We ran r2SCAN+rVV10 on the Pm3̄m Pd₃Sn(100)/Fm3̄m RbF(100) interface (remark: this method failed a lab check: work of separation) and found that its ideal work of separation (W_sep) is 0.447 J m⁻².
We ran r2SCAN+rVV10 on the Pm3̄m ScPd₃(110)/Fd3̄m Ag₂MoO₄(110) interface (remark: this method failed a lab check: work of separation) and found that its ideal work of separation (W_sep) is 2.57 J m⁻².
When the Pm3̄m BaZrO₃(110)/I4̄2m Cu₂CdSiTe₄(001) interface, fit 2 is calculated with r2SCAN+rVV10, the ideal work of separation (W_sep) is 0.650 J m⁻², the shortest interfacial contact distance is 1.94 Å and the interface dipole potential step ΔV is -0.749 eV.
We ran r2SCAN+rVV10 on Cmcm ZrSi2(001) on Pnma Ni2Si(001) and found that its ideal work of separation (W_sep) is 3.65 J m⁻², its shortest interfacial contact distance is 2.22 Å and its work function difference (ZrSi₂ minus Ni₂Si) is -0.333 eV.
We ran r2SCAN+rVV10 on the Fm3̄m BaO(100)/Pnnm OsSb₂(010) interface and found that its ideal work of separation (W_sep) is 0.416 J m⁻², its shortest interfacial contact distance is 3.71 Å and its interface dipole potential step ΔV is -1.50 eV.
We ran r2SCAN+rVV10 on Cmcm CrB(010) on P63/m AcBr3(10-11) (remark: this method failed a lab check: work of separation) and found that its ideal work of separation (W_sep) is 0.83 J m⁻².
When the Fddd Ag₂SeO₄(111)/P6₃/mmc CaIn₂P₂(0001) interface is calculated with r2SCAN+rVV10, the ideal work of separation (W_sep) is 1.20 J m⁻², the shortest interfacial contact distance is 2.24 Å and the interface dipole potential step ΔV is 0.30 eV.
We ran r2SCAN+rVV10 on C2/m CuAl(001) on Amm2 KNbO3(010) (remark: this method failed a lab check: work of separation) and found that its ideal work of separation (W_sep) is 1.54 J m⁻².
We ran r2SCAN+rVV10 on the Fm3̄m NaI(100)/P4̄m2 HgCdTe₂(001) [zincblende (100)] interface and found that its ideal work of separation (W_sep) is 0.339 J m⁻², its shortest interfacial contact distance is 3.24 Å and its interface dipole potential step ΔV is -0.302 eV.
We ran r2SCAN+rVV10 on the I4̄2d AgInS₂(110)/F4̄3m CuBr(110) interface and found that its ideal work of adhesion is 0.74 J m⁻², its shortest interfacial contact distance is 2.18 Å and its interfacial dipole shift is -0.05 eV.
We ran r2SCAN+rVV10 on the R3̄c Ni₃C(011̄2)/Pnma GeSe(100) interface (remark: this method failed a lab check: work of separation) and found that its ideal work of separation (W_sep) is 2.46 J m⁻².
When the Pa3̄ MgTe₂(110)/Fd3̄m Ge(110) interface is calculated with r2SCAN+rVV10, the ideal work of separation (W_sep) is 1.21 J m⁻², the shortest interfacial contact distance is 2.63 Å and the interface dipole potential step ΔV is -0.544 eV.
We ran r2SCAN+rVV10 on the Fm3̄m Rb₂Se(110)/P4̄3m Cu₃NbSe₄(110) interface and found that its ideal work of separation (W_sep) is 1.07 J m⁻², its shortest interfacial contact distance is 2.30 Å and its interface dipole potential step ΔV is -1.26 eV.
We ran r2SCAN+rVV10 on Pbcn W2C(101) on Fm-3m Cs2SnCl6(111) (remark: this method failed a lab check: work of separation) and found that its ideal work of separation (W_sep) is 1.75 J m⁻².
When the P4̄m2 CdZnTe₂(100) [zincblende (110)]/P4₂/nmc ZrO₂(100) interface is calculated with r2SCAN+rVV10, the ideal work of separation (W_sep) is 0.53 J m⁻², the shortest interfacial contact distance is 2.30 Å and the interface dipole potential step ΔV is 1.74 eV.
We ran r2SCAN+rVV10 on P42/mnm GeO2(110) on P21/c SrBiO3(10-1) and found that its ideal work of separation (W_sep) is 2.01 J m⁻², its shortest interfacial contact distance is 1.82 Å and its interface dipole potential step ΔV is 2.62 eV.